Calculated properties

Pt2S2SeTe [Pm] / GGA-PBEsol / cell volume 115.8 Å³ / number of atoms in the cell 6
AuCuHgSnS4 [I-4] / WC / volume of the unit cell 361.9 Å³ / number of formula units Z 2
Hf15PtC8N8 [P1] / r²SCAN / volume of the conventional unit cell 390.7 Å³ / number of formula units Z 1 / volume per atom 12.21 Å³
AgCuCl6 [P312] / r²SCAN / cell volume (8 atoms) 170.1 Å³
Ta2FeAl3 [P63/mmc] / r²SCAN / conventional cell volume (Z = 2) 177.7 Å³
HfTiSi2O8 [P1] / PET-OMat-S (machine-learned potential) / conventional cell volume (12 atoms) 236.2 Å³
fluorite-type AuIn2 / GGA-PBEsol / volume of the unit cell (12 atoms) 279.6 Å³ / volume per atom 23.30 Å³
In5Sn [Cmmm] / DFT-LDA / volume of the unit cell 303.8 Å³ / number of formula units Z 2
HfPtGe [P63mc] / r²SCAN / volume of the unit cell 455.5 Å³ / number of atoms in the cell 24
CdZn2O3 [Cm] / DFT-LDA / unit cell volume 306.8 Å³ / number of formula units Z 4
HfSSe [P3m1] / rev-vdW-DF2 / volume of the unit cell 70.55 Å³ / number of atoms in the cell 3 / volume per atom 23.52 Å³
KGePo3 [P-1] / r2SCAN+rVV10 / unit-cell volume (10 atoms) 375.9 Å³
Cu3PTe4 [I-42m] / r²SCAN / volume of the conventional unit cell 409.4 Å³ / number of formula units Z 2 / volume per atom 25.59 Å³
MgHg4Te5 [I-4m2] / r2SCAN+rVV10 / cell volume (20 atoms) 689.8 Å³
NaPdSi2 [Cmcm] / optB88-vdW / volume of the conventional unit cell (Z = 4) 298.4 Å³
Ga2Al2B3As7 [R3m] / r²SCAN / unit cell volume (hexagonal axes, Z = 3) 791.8 Å³ / volume per atom 18.85 Å³
TiSiC2 [P-4m2] / GGA-PBEsol / cell volume V (Z = 2) 92.63 Å³
ZrPd2Ge2 [I4/mmm] / r²SCAN / unit cell volume 169.7 Å³ / number of atoms in the cell 10
Ba2NiVO6 [P4/mmm] / DFT-LDA (remark: doubtful) / volume of the conventional unit cell (10 atoms) 115.3 Å³ / volume per atom 11.53 Å³
Y2InGaO6 [P-6m2] / MACE-MPA-0 (machine-learned potential) / volume of the unit cell 137.3 Å³ / number of formula units Z 1
Al2SeS [R3m] / PET-OMat-S+D3(BJ) (machine-learned potential) / unit cell volume (hexagonal axes) 274.2 Å³ / number of formula units Z 3
Ba3Ga3Si2AsO14 [P321] / r²SCAN / volume of the conventional unit cell 313.0 Å³ / number of formula units Z 1 / volume per atom 13.61 Å³
TbNi2Ge2 [I4/mmm] / r²SCAN / cell volume V (Z = 2) 159.3 Å³
CaRuO3 [P63/mmc] / GGA-PBEsol / unit cell volume (30 atoms) 351.8 Å³